Calculations on Mg on Cu's site in CuAlTeSe in Cc (in the growth that favours it most) with r2SCAN with HSE06 band edges (remark: further charges may be stable) yield a formation energy E_f of the defect with charge +1 for a Fermi level at the top of the valence band of 0.01 eV and a formation energy E_f of the defect with charge -1 for a Fermi level at the top of the valence band of 4.03 eV. With r2SCAN+rVV10 with HSE06 band edges, we obtain for V_{Zn} in zinc telluride in F-43m (in the growth limit that most favours this defect) (remark: further charges may be stable) a formation energy E_f of the defect with charge +2 for a Fermi level at the top of the valence band of 2.19 eV, a formation energy E_f of the defect with charge -1 for a Fermi level at the top of the valence band of 1.83 eV and a formation energy E_f of the defect with charge -2 for a Fermi level at the top of the valence band of 2.53 eV. With r2SCAN+rVV10 with HSE06 band edges, we obtain for Se_{i} in ordered Bi2Se1.5S1.5 in Pmc21 (in the growth limit that most favours this defect) (remark: further charges may be stable) a formation energy E_f of the defect with charge -2 for a Fermi level at the top of the valence band of 4.10 eV. Calculations on Si_{Al} in strontium aluminum phosphide (Sr3Al2P4) in C2/c (in the growth limit that most favours this defect) with r2SCAN with HSE06 band edges (remark: further charges may be stable) yield a formation energy E_f of the defect with charge +1 for a Fermi level at the top of the valence band of -0.50 eV and a formation energy E_f of the defect with charge -1 for a Fermi level at the top of the valence band of 3.22 eV. Calculations on Mg vacancy in Mg2CdO3 in P-3m1 (in the growth that favours it most) with r2SCAN with HSE06 band edges yield a formation energy E_f of the defect with charge +2 for a Fermi level at the top of the valence band of 3.14 eV, a formation energy E_f of the defect with charge -1 for a Fermi level at the top of the valence band of 4.87 eV and a formation energy E_f of the defect with charge -2 for a Fermi level at the top of the valence band of 6.50 eV. With r2SCAN with HSE06 band edges, we obtain for Ga_{Al} in ordered Ga0.5Al0.5N in P3m1 (in the growth limit that most favours this defect) a formation energy E_f of the defect with charge 0 for a Fermi level at the top of the valence band of 0.05 eV. With r2SCAN+rVV10 with HSE06 band edges, we obtain for Sc vacancy in Sc2CF2 in P-3m1 (in the growth that favours it most) a formation energy E_f of the defect with charge -1 for a Fermi level at the top of the valence band of 6.27 eV, a formation energy E_f of the defect with charge -2 for a Fermi level at the top of the valence band of 7.11 eV and a formation energy E_f of the defect with charge -3 for a Fermi level at the top of the valence band of 8.30 eV. Calculations on F on Te's site in Cd4Te3Se in P-43m (in the growth that favours it most) with r2SCAN+rVV10 with HSE06 band edges yield a formation energy E_f of the defect with charge +1 for a Fermi level at the top of the valence band of 0.40 eV and a formation energy E_f of the defect with charge -1 for a Fermi level at the top of the valence band of 2.78 eV. Calculations on Se_{As} in zinc-blende aluminium arsenide in F-43m (in the growth limit that most favours this defect) with r2SCAN with HSE06 band edges (remark: further charges may be stable) yield a formation energy E_f of the defect with charge +1 for a Fermi level at the top of the valence band of -0.96 eV, a formation energy E_f of the defect with charge 0 for a Fermi level at the top of the valence band of 1.09 eV and a formation energy E_f of the defect with charge -1 for a Fermi level at the top of the valence band of 3.66 eV. Calculations on N on Se's site in Cu2In2SeS3 in C2 (in the growth that favours it most) with r2SCAN with HSE06 band edges yield a formation energy E_f of the defect with charge 0 for a Fermi level at the top of the valence band of 3.27 eV and a formation energy E_f of the defect with charge -1 for a Fermi level at the top of the valence band of 3.31 eV. With r2SCAN with HSE06 band edges, we obtain for N on O's site in La2ZnPdO6 in P21/c (site 4e at 0.26 0.71 0.04, in equilibrium with the phases into which the crystal would decompose) a formation energy E_f of the defect with charge +1 for a Fermi level at the top of the valence band of 3.15 eV, a formation energy E_f of the defect with charge 0 for a Fermi level at the top of the valence band of 4.49 eV and a formation energy E_f of the defect with charge -1 for a Fermi level at the top of the valence band of 6.50 eV. Calculations on Li_{Sr} in tetragonal strontium titanium trioxide in I4/mcm (in the growth limit that most favours this defect) with r2SCAN with HSE06 band edges (remark: By its imaginary polar vibration the perfect crystal would distort at 0 K, and these numbers are for the undistorted form) yield a formation energy E_f of the defect with charge +1 for a Fermi level at the top of the valence band of 1.75 eV and a formation energy E_f of the defect with charge -1 for a Fermi level at the top of the valence band of 2.79 eV.